| Formula | Space group | Method | Result |
|---|---|---|---|
| RbTmO2 | R-3m | HSE06 | optical permittivity ε_opt 3.31; index of refraction (n) 1.82; birefringence Δn 0.075; electronic zero-frequency reflectivity R(0) 0.085; electronic polarizability αe 6.80 Å³ per formula unit |
| orthorhombic BaSnS3 | Pnma, orthorhombic | HSE06 | optical permittivity ε_opt 6.48; index of refraction (n) 2.54; birefringence Δn 0.191; electronic zero-frequency reflectivity R(0) 0.190; electronic polarizability αe 18.8 Å³ per formula unit |
| monoclinic AgBi2Se3F | P21/m, monoclinic | HSE06 | optical permittivity ε_opt 13.1; index of refraction (n) 3.61; birefringence Δn 0.791; electronic zero-frequency reflectivity R(0) 0.321; electronic polarizability αe 33.1 Å³ per formula unit |
| triclinic BaAg2SiSe3S | P1, triclinic | r2SCAN and r2SCAN+rVV10 | optical permittivity ε_opt 6.39; ionic part of the relative permittivity 5.18; index of refraction (n) 2.53; birefringence Δn 0.205; electronic zero-frequency reflectivity R(0) 0.188; electronic polarizability αe 30.6 Å³ per formula unit |